{"compound": "Cs4Pb3F10", "space_group": "I4/mmm, No. 139", "method": "HSE06 with spin-orbit coupling", "valley splitting Δv of the valence band edge at the HSE06 level [meV]": 0.000, "Rashba-like share of the spin pattern at the bottom of the conduction band (HSE06 hybrid functional) [%]": 0.00, "Rashba character of the spin texture around the valence band maximum in HSE06 [%]": 0.00}
{"compound": "RbTlF2", "space_group": "Pmmn, No. 59", "system": "(2,2) superlattice", "method": "rev-vdW-DF2", "remark": "doubtful", "electron effective mass [mₑ]": 0.57}
{"compound": "SrLuCuS3", "space_group": "Cmcm, No. 63", "method": "r2SCAN", "occupied S 3p band centre relative to the VBM [eV]": -3.09}
{"compound": "Sc2FeAg", "space_group": "P4/mmm, No. 123", "method": "r2SCAN", "calculated density [g cm⁻³]": 5.81}
{"compound": "bismuth iridate pyrochlore", "method": "r2SCAN", "shortest Ir–O distance [Å]": 2.01, "shortest Bi–O distance [Å]": 2.24}
{"compound": "Ba2YInTe5", "space_group": "Cmc21", "system": "electrons", "method": "HSE06 with spin–orbit coupling", "Seebeck coefficient α for a doping density of 1e+18/cm³ at 900 K [uV/K]": -524, "Seebeck coefficient α for a doping density of 1e+19/cm³ at 900 K [uV/K]": -329, "Seebeck coefficient α for a doping density of 1e+20/cm³ at 900 K [uV/K]": -150}
{"compound": "MnGa5", "space_group": "I4/mcm, No. 140", "method": "r2SCAN", "ρλ product along the least favorable axis [×10⁻¹⁶ Ω m²]": 17.2}
{"compound": "K3Rh2IrSe6", "space_group": "C2/m, No. 12", "method": "r2SCAN", "electric field gradient (EFG) Vzz at rhodium nuclei [×10²¹ V/m²]": 2.26, "Rh-site field-gradient asymmetry parameter": 0.00}